{"formula": "Sc7U2S10", "sg": "Pm", "xc": "DFT (r2SCAN)", "maximum local magnetic moment [μB]": 2.33, "saturation magnetization [T]": 0.00, "absolute spin polarisation at the Fermi level [%]": 0.0, "energy change from FM to the most stable non-FM ordering [meV per magnetic atom]": -15}
{"formula": "ordered Ba0.5Sr0.5Hf0.5Ti0.5O3", "sg": "P4mm, #99", "xc": "DFT (r2SCAN)", "ρ [g/cm^3]": 6.81, "energy relative to competing phases [meV/atom]": 38, "E_coh per atom [eV per atom]": 6.71}